Computed values

Calculations on p-type carriers in As₃O₉Y (Cc) with r²SCAN with spin–orbit coupling (remark: The holes are so heavy that they may hop rather than move in bands, which the calculation assumes) yield a Seebeck coefficient (1e+18 cm⁻³ doping, 900 K) of 801 μV K⁻¹, a Seebeck coefficient (1e+19 cm⁻³ doping, 900 K) of 603 μV K⁻¹, a Seebeck coefficient (1e+20 cm⁻³ doping, 900 K) of 404 μV K⁻¹ and a Seebeck coefficient (1e+21 cm⁻³ doping, 900 K) of 205 μV K⁻¹.
Calculations on the (10-10) surface of Cs₂I₆Th (P-3m1) (21.7 Å film) with SOGGA yield a conduction band minimum below the vacuum level of 2.38 eV.
With r²SCAN+rVV10, we obtain for GaInMnS₄ (R3m) (remark: may be too low, without LO-TO splitting) a maximum phonon wavenumber of 384 cm-1.
Calculations on GaMgNi₂ (P4/mmm) with r²SCAN+rVV10 yield a DOS near EF (about ±0.2 eV) of 0.547 states/eV per atom and a mean Fermi speed of 4.938 10⁵ m/s.
Calculations on NaMg15C24 (Cm) with r²SCANh (remark: doubtful: the cells may be in different spin or electronic states, so their differences needn't come from the stated change) yield a calculated maximum gap around the Fermi energy of 2.038 eV.
With DFT-r2SCAN, we obtain for the (010) surface of Ca₂IrO₄ (Cmmm) (O-terminated, with 2 Ca beneath) an electron work function of 3.23 eV.
Calculations on Ca2MgAs2 (Cmc21) (at 300 K) with r²SCAN+rVV10 yield a phonon frequency below which 50% of the heat is carried for a grain size of 100 nm of 67 cm-1 and a phonon frequency below which 90% of the heat is carried for a grain size of 100 nm of 140 cm-1.
Calculations on AcNp₂O₉Rb₃ (P-3m1) with r²SCAN+U yield a ΔE_hull of 26 meV/atom and a density of 7.05 g cm⁻³.
With r²SCAN+rVV10, we obtain for Ta-Al-Hf-O glass (cation ratio Ta:Al:Hf = 48:27:25) (remark: a learned potential made the glass) a density of 7.19 g cm⁻³.
With DFT-r2SCAN, we obtain for a ZrPt₃/AlGaN₂(000-1) Schottky junction an interface energy per unit area of 1.72 J m⁻².
With DFT-r2SCAN, we obtain for AuSnV₂ (I4/mmm) a Sn 5p electron count per atom (filled states) of 3.2 and a mean energy of the filled tin 5p states measured from the Fermi level of -3.97 eV.
Calculations on CaPo₄Y₂ (P2/m) with DFT-HSE06 yield a calculated min. direct gap of 0.95 eV, a calculated E_gap with SO coupling of 0.07 eV and a calculated lowest direct energy gap with spin–orbit effects of 0.07 eV.